Computed values

According to DFT-r2SCAN, Li5NpO6 [No. 12] has a distance to the next valence band of 0.24 eV. At the r2SCAN+rVV10 level, rhenium triiodide [No. 11] shows a distance to the next valence band of 0.00 eV. At the r2SCAN+rVV10 level, C4H10Cl2N10Zn [No. 15] shows a distance to the next valence band of 0.00 eV. At the DFT-r2SCAN level, K2Pt(NO2)3Cl3 [No. 11] shows a distance to the next valence band of 0.00 eV.